{"formula": "Rb2FeIF6", "sg": "I4/mmm", "xc": "r2SCAN+U", "energy above hull [meV/atom]": 173, "density [g/cm³]": 3.73, "formation energy with spin-orbit coupling [eV/atom]": -2.369}
{"formula": "CsLiBeH4", "sg": "#11", "xc": "r2SCAN meta-GGA", "energy above hull [meV/atom]": 3, "cohesive energy [eV/atom]": 2.57, "density [g/cm³]": 2.36}